## orthorhombic LaYPdAu [Amm2]
r²SCAN results
energy above hull: 23 meV/atom
cohesive energy: 4.78 eV/atom
states at Fermi level: 0.64 per eV per atom
unenhanced Sommerfeld coefficient: 6.04 mJ/(mol K²)
density: 8.84 g/cm³
formation energy with spin-orbit coupling: -0.906 eV/atom

## tetragonal WNi5Cu2 [I4/mmm]
r²SCAN results
energy above hull: 29 meV/atom
cohesive energy: 4.89 eV/atom
states at Fermi level: 0.84 per eV per atom
unenhanced Sommerfeld coefficient: 15.76 mJ/(mol K²)
density: 11.12 g/cm³
formation energy with spin-orbit coupling: -0.008 eV/atom

## cubic V4SbTe8 [F-43m]
r2SCAN+rVV10 results
energy above hull: 83 meV/atom
cohesive energy: 3.70 eV/atom
states at Fermi level: 0.73 per eV per atom
unenhanced Sommerfeld coefficient: 22.5 mJ/(mol K²)
density: 6.15 g/cm³
formation energy with spin-orbit coupling: -0.416 eV/atom

## Sc4Ni2IrZn [R-3m]
r²SCAN results
energy above hull: 11 meV/atom
cohesive energy: 4.88 eV/atom
states at Fermi level: 0.59 per eV per atom
unenhanced Sommerfeld coefficient: 11.20 mJ/(mol K²)
density: 6.94 g/cm³
formation energy with spin-orbit coupling: -0.620 eV/atom

## tetragonal FeCoRh2 [I-4m2]
r²SCAN results
energy above hull: 97 meV/atom
cohesive energy: 5.10 eV/atom
states at Fermi level: 0.70 per eV per atom
unenhanced Sommerfeld coefficient: 6.64 mJ/(mol K²)
density: 10.21 g/cm³

## orthorhombic Ni2GeP [Pnma]
r²SCAN results
energy above hull: 12 meV/atom
cohesive energy: 4.52 eV/atom
states at Fermi level: 0.30 per eV per atom
unenhanced Sommerfeld coefficient: 2.80 mJ/(mol K²)
density: 7.06 g/cm³

## hexagonal LaZnSi [P63/mmc]
r²SCAN results
energy above hull: 0.0 meV/atom
cohesive energy: 4.08 eV/atom
states at Fermi level: 0.64 per eV per atom
unenhanced Sommerfeld coefficient: 4.53 mJ/(mol K²)
density: 5.71 g/cm³

## trigonal Mg6Rh2Au [P-3m1]
r²SCAN results
energy above hull: 65 meV/atom
cohesive energy: 3.12 eV/atom
states at Fermi level: 0.45 per eV per atom
unenhanced Sommerfeld coefficient: 9.54 mJ/(mol K²)
density: 5.92 g/cm³
formation energy with spin-orbit coupling: -0.394 eV/atom

## monoclinic Cu2RhSe4 [P2/m]
r²SCAN results
energy above hull: 27 meV/atom
cohesive energy: 3.65 eV/atom
states at Fermi level: 0.48 per eV per atom
unenhanced Sommerfeld coefficient: 7.98 mJ/(mol K²)
density: 6.77 g/cm³

## orthorhombic Y2CuGa3 [Fmmm]
r²SCAN results
energy above hull: 0.0 meV/atom
cohesive energy: 4.12 eV/atom
states at Fermi level: 0.47 per eV per atom
unenhanced Sommerfeld coefficient: 6.60 mJ/(mol K²)
density: 6.29 g/cm³

## Sr3Pd3Cu2 [Cmcm]
r²SCAN results
energy above hull: 64 meV/atom
cohesive energy: 3.58 eV/atom
states at Fermi level: 0.42 per eV per atom
unenhanced Sommerfeld coefficient: 7.84 mJ/(mol K²)
density: 6.45 g/cm³

## ScFe2CoC [P4/mmm]
r²SCAN results
energy above hull: 285 meV/atom
cohesive energy: 5.20 eV/atom
states at Fermi level: 0.50 per eV per atom
unenhanced Sommerfeld coefficient: 5.95 mJ/(mol K²)
density: 6.42 g/cm³

## C15 ThOs2
r²SCAN results
energy above hull: 9 meV/atom
cohesive energy: 7.64 eV/atom
states at Fermi level: 0.77 per eV per atom
unenhanced Sommerfeld coefficient: 5.40 mJ/(mol K²)
density: 17.87 g/cm³
formation energy with spin-orbit coupling: -0.291 eV/atom

## LiReO3 [R3c]
r²SCAN results
energy above hull: 65 meV/atom
cohesive energy: 5.39 eV/atom
states at Fermi level: 0.42 per eV per atom
unenhanced Sommerfeld coefficient: 4.95 mJ/(mol K²)
density: 8.00 g/cm³
formation energy with spin-orbit coupling: -1.862 eV/atom

## orthorhombic V3Pd13 [Amm2]
r²SCAN results
energy above hull: 21 meV/atom
cohesive energy: 4.42 eV/atom
states at Fermi level: 0.73 per eV per atom
unenhanced Sommerfeld coefficient: 27.7 mJ/(mol K²)
density: 10.88 g/cm³

## tetragonal La2O [P4/mmm]
r²SCAN results
energy above hull: 40 meV/atom
cohesive energy: 5.57 eV/atom
states at Fermi level: 0.99 per eV per atom
unenhanced Sommerfeld coefficient: 7.02 mJ/(mol K²)
density: 7.05 g/cm³

## tetragonal InGaSn5 [P4/mmm]
r²SCAN results
energy above hull: 192 meV/atom
cohesive energy: 2.88 eV/atom
states at Fermi level: 0.49 per eV per atom
unenhanced Sommerfeld coefficient: 8.12 mJ/(mol K²)
density: 6.89 g/cm³
formation energy with spin-orbit coupling: 0.196 eV/atom

## orthorhombic Fe2B7 [Pbam]
r²SCAN results
energy above hull: 15 meV/atom
cohesive energy: 5.96 eV/atom
states at Fermi level: 0.17 per eV per atom
unenhanced Sommerfeld coefficient: 3.69 mJ/(mol K²)
density: 4.83 g/cm³

## Sc3Ni2Si2 [Pbcm]
r²SCAN results
energy above hull: 15 meV/atom
cohesive energy: 5.19 eV/atom
states at Fermi level: 0.78 per eV per atom
unenhanced Sommerfeld coefficient: 12.88 mJ/(mol K²)
density: 4.54 g/cm³

## monoclinic Mo3Al2Ge4 [C2]
r²SCAN results
energy above hull: 6 meV/atom
cohesive energy: 4.62 eV/atom
states at Fermi level: 0.51 per eV per atom
unenhanced Sommerfeld coefficient: 10.89 mJ/(mol K²)
density: 7.81 g/cm³

## monoclinic CaGeSi [C2/m]
r²SCAN results
energy above hull: 15 meV/atom
cohesive energy: 4.03 eV/atom
states at Fermi level: 0.18 per eV per atom
unenhanced Sommerfeld coefficient: 1.23 mJ/(mol K²)
density: 3.37 g/cm³

## tetragonal WPt6In [P4/mmm]
r²SCAN results
energy above hull: 31 meV/atom
cohesive energy: 5.90 eV/atom
states at Fermi level: 0.49 per eV per atom
unenhanced Sommerfeld coefficient: 9.20 mJ/(mol K²)
density: 19.34 g/cm³
formation energy with spin-orbit coupling: -0.316 eV/atom

## monoclinic Cs5NpSe6 [C2/m]
r2SCAN+rVV10 results
energy above hull: 117 meV/atom
cohesive energy: 3.35 eV/atom
states at Fermi level: 0.79 per eV per atom
unenhanced Sommerfeld coefficient: 22.2 mJ/(mol K²)
density: 4.73 g/cm³
formation energy with spin-orbit coupling: -1.287 eV/atom

## monoclinic YNi9Si3 [C2/m]
r²SCAN results
energy above hull: 62 meV/atom
cohesive energy: 5.08 eV/atom
states at Fermi level: 0.64 per eV per atom
unenhanced Sommerfeld coefficient: 19.6 mJ/(mol K²)
density: 7.61 g/cm³